DFT results

Calculations on ZrIr₂Zn [P4/mmm] with SevenNet-0 (machine-learned potential) yield a volume of the conventional unit cell of 64.07 Å³ and a number of atoms in the cell of 4. Calculations on Ag₂TeO₅ [Cc] with DFT-r2SCAN yield a conventional cell volume (Z = 4) of 434.6 Å³ and a volume per atom of 13.58 Å³. Calculations on RbCu3Cl4 [I222] with r2SCAN+rVV10 yield a unit cell volume of 377.9 Å³, a number of atoms in the cell of 16 and a volume per atom of 23.62 Å³. With MACE-MPA-0 (machine-learned potential), we obtain for USn₃ [Pm3̄m] (remark: not the ground state) a unit-cell volume of 100.7 Å³, a number of formula units Z of 1 and a volume per atom of 25.18 Å³. Calculations on AlNbO₄ [I4₁md] with SevenNet-0 (machine-learned potential) yield a conventional cell volume of 256.6 Å³, a number of formula units Z of 4 and a volume per atom of 10.69 Å³. Calculations on Cd₂ZnTe₃ [Immm] with DFT-PBEsol yield a unit-cell volume of 306.6 Å³, a number of formula units Z of 2 and a volume per atom of 25.55 Å³. Calculations on Hf₄CN₃ [Cmmm] with PET-OMAD-S (machine-learned potential) yield a conventional cell volume of 185.3 Å³ and a number of formula units Z of 2. With DFT-PBE, we obtain for Ni8PI [P-4] a unit-cell volume (Z = 1) of 126.3 Å³. Calculations on LuYTa₂O₈ [C2] with SevenNet-l3i5+D3(BJ) (machine-learned potential) yield a conventional cell volume of 289.8 Å³ and a number of atoms in the cell of 24. With DFT-r2SCAN, we obtain for TiGeO₄ [P2/c] a volume of the unit cell of 116.2 Å³, a number of formula units Z of 2 and a volume per atom of 9.680 Å³. With DFT-PBE, we obtain for KNi2P2 [I4/mmm] a unit cell volume (Z = 2) of 189.7 Å³. Calculations on LiSr₂AsO [P4/mmm] with SCAN yield a unit-cell volume (5 atoms) of 105.7 Å³ and a volume per atom of 21.14 Å³. Calculations on CuMgBi [C2/m] with DFT-PBEsol yield a cell volume of 276.3 Å³ and a number of formula units Z of 4. Calculations on PdCu₃ [Cmcm] with DFT-PBEsol yield a unit cell volume of 196.4 Å³, a number of atoms in the cell of 16 and a volume per atom of 12.27 Å³. Calculations on Ag₃TcBr₂Cl₆ [C2/m] with r2SCAN+rVV10 yield a cell volume of 575.0 Å³ and a number of formula units Z of 2. Calculations on Pb2TiSnO6 [Pmm2] with DFT-r2SCAN yield a conventional cell volume (Z = 1) of 132.4 Å³ and a volume per atom of 13.24 Å³. Calculations on SnSSe [P3̄m1] with PBE+D3(BJ) yield a unit cell volume (6 atoms) of 144.2 Å³. Calculations on Tl₃PbF₅ [I4] with r2SCAN+rVV10 yield a unit cell volume (Z = 2) of 376.7 Å³. With DFT-r2SCAN, we obtain for Cs2ScTlH6 [Fm-3m] a unit cell volume (40 atoms) of 794.0 Å³. Calculations on Sn₃GeS₈ [C2] with DFT-PBEsol yield a unit cell volume of 641.4 Å³ and a number of formula units Z of 2. With DFT-r2SCAN, we obtain for Lu₃Ni₂ [C2/m] a cell volume (Z = 4) of 411.0 Å³. Calculations on WFe3Si2 [P4/mmm] with DFT-HSE06 yield a cell volume of 65.20 Å³, a number of atoms in the cell of 6 and a volume per atom of 10.87 Å³. With DFT-PBE, we obtain for K₂CoS₂ [Ibam] a volume of the conventional unit cell (Z = 4) of 517.4 Å³. With SevenNet-0 (machine-learned potential), we obtain for In2O3 [Pnma] a volume of the conventional unit cell (Z = 4) of 257.2 Å³. With rev-vdW-DF2, we obtain for ZrSnSe2Te2 [P-3m1] a unit cell volume (Z = 1) of 173.3 Å³. With HSE06+D3, we obtain for Zn₂GeSe₄ [I4̄2m] a volume of the conventional unit cell of 327.9 Å³ and a number of formula units Z of 2. With rigid-ion Morse (force field), we obtain for Sr₂ZrSnO₆ [C2/m] a conventional cell volume (20 atoms) of 274.9 Å³ and a volume per atom of 13.74 Å³. Calculations on BiHBr₂ [P6₃/mmc] with r2SCAN+rVV10 yield a conventional cell volume (Z = 2) of 188.8 Å³ and a volume per atom of 23.60 Å³. Calculations on HfZrV₂Si₄ [Pmm2] with DFT-r2SCAN yield a unit cell volume of 125.0 Å³ and a number of formula units Z of 1. With r2SCAN+rVV10, we obtain for Ca₃MgTe₄ [Pm3̄m] a cell volume V of 245.2 Å³, a number of atoms in the cell of 8 and a volume per atom of 30.65 Å³. Calculations on AgCu₂PTe₄ [Aem2] with PET-OMat-S (machine-learned potential) yield a volume of the conventional unit cell of 883.0 Å³ and a number of formula units Z of 4. Calculations on Mg₃Nb₆O₁₁ [P3̄m1] with r2SCAN+rVV10 yield a unit cell volume (20 atoms) of 235.0 Å³.